Computed values

Calculations on Pb(111) on W-ended WC(0001) (tungsten carbide structure) with r2SCAN+rVV10 yield a work of separation of 2.34 J/m2, a work of adhesion Wad (at most 2γ_metal) of 0.931 J/m2, a wetting angle θ of 0 degrees and an interfacial distance of 2.47 angstrom. Calculations on Tl on In's site in amorphous InGaZnO4 (mean over sites) with HSE06 (remark: this method missed its lab check; a learned potential made the glass; often inside a band) yield an E_vert(-1→-2) referenced to the valence band maximum of 3.24 eV and an unrelaxed charge transition level, energy below E_CBM, -1 → -2 in the -1 geometry of -0.58 eV. Calculations on Br6 Ca1 In1 (Fm-3m) with r²SCAN yield a crystallographic density Dx of 3.116 g/cm^3, an average nearest-neighbor distance of 2.689 angstrom, a cell parameter a of 11.06 angstrom and an avg. NN distance at the Br site (2 neighbors) of 2.764 angstrom. With GFN1-xTB (tight binding), we obtain for As4 Ga6 P1 Sb1 (P3m1) an atomic volume of 24.5 Å³ per atom. Calculations on Ag1 As1 O5 V1 (C2/c) with r2SCAN+U yield an energy above the convex hull of 14 meV atom⁻¹ and a crystallographic density Dx of 5.45 g/cm^3. With r2SCAN+U, we obtain for Fe4 Ga1 O12 Y3 (I-42d) a computed minimum direct band gap of 2.60 eV. With HSE06, we obtain for BaSeS (Cmcm) a high-frequency dielectric constant of 5.03, a RI of 2.24, a Δn of 0.329, an optical reflectivity at photon energies below Eg of 0.147 and an electronic polarizability of 12.4 Å³ per formula unit. Calculations on ZnB4N4 (P-3m1) with r2SCAN+rVV10, from the optical spectrum yield a conduction-electron plasma energy of 3.30 eV. Calculations on Cs1 Li1 O2 Zn1 (I-4m2) with PBEsol yield a lowest ω_opt(Γ) (< 0 if imaginary) of 47.09 1/cm, an average high-frequency dielectric constant of 3.967, a long-wavelength index of refraction (isotropic average) of 1.992 and a double refraction (ne − no) of -0.042. Calculations on Cu1 La1 S2 Se1 Sr1 (Cmcm) with r2SCAN+rVV10 shifted to the HSE06 gap yield a computed onset energy in excess of the band gap Eg of 0.50 eV, a direct optical absorption onset E_onset at 10 μm⁻¹ of 3.75 eV, a coefficient of direct absorption for 589 nm light of 0.00 per μm and an ideal solar cell efficiency for a 0.5 μm thick absorber with direct absorption only of 6.8 %. With r²SCAN, we obtain for Ti3 Zn4 Zr1 (P4/mmm) an intraband plasma frequency of 1.42 eV, a √⟨v_F²⟩ of 2.61 ×10⁵ m/s, a ρ0 × λ of 67.4 ×10⁻¹⁶ Ω m², an ωp,min of 1.41 eV, a maximum plasma energy ħω_p of 1.42 eV and an electrical resistivity times electron mean free path (ρ·λ) for transport along the best axis of 63.7 ×10⁻¹⁶ Ω m². Calculations on the (10-11) surface of YNb6Sn6 (P6/mmm) (ending in 2 Sn over 3 Nb) with r²SCAN yield an electron work function of 4.33 eV.